When Ti1 W2 (P6_3/mmc) is calculated with BEEF-vdW, the unit cell volume (Z = 4) is 209.6 Å³.
We ran DFT (PBEsol) on Cu1 La1 O1 Te1 (P4/nmm) and found that its cell volume V (Z = 2) is 156.8 Å³ and its volume per atom is 19.60 Å³.
We ran GAM on Mg4ZnS4Te (Imm2) and found that its cell volume is 492.1 Å³ and its number of formula units Z is 2.
We ran r2SCAN meta-GGA on Pa5 S1 Se4 (R-3m) and found that its volume of the unit cell (hexagonal axes, 30 atoms) is 708.9 Å³.
When PdCoGe (P4/nmm) is calculated with r2SCAN meta-GGA, the unit cell volume is 81.33 Å³ and the number of formula units Z is 2.
When Nb2 Se5 (Pmmn) is calculated with DFT (PBEsol), the unit-cell volume is 407.9 Å³ and the number of atoms in the cell is 14.
We ran DFT (PBEsol) on WMoO6 (Pmm2) and found that its volume of the conventional unit cell is 111.5 Å³ and its number of formula units Z is 1.
We ran AM05 on NaO (P4/mmm) and found that its unit cell volume is 21.78 Å³ and its number of atoms in the cell is 2.
We ran DFT-LDA on Ge1 Si5 Sn2 (Cmm2) and found that its cell volume (16 atoms) is 364.5 Å³.
We ran r2SCAN+D3(BJ) on AlSCl (R3m) and found that its unit-cell volume (hexagonal axes) is 206.5 Å³ and its number of formula units Z is 3.
When N2 Si1 Zn1 (R3m) is calculated with PET-OMAD-S (machine-learned potential), the unit cell volume (hexagonal axes) is 125.6 Å³, the number of formula units Z is 3 and the volume per atom is 10.46 Å³.
When LiTiPt2 (Fm-3m) is calculated with DFT (PBEsol), the unit cell volume (16 atoms) is 225.0 Å³ and the volume per atom is 14.06 Å³.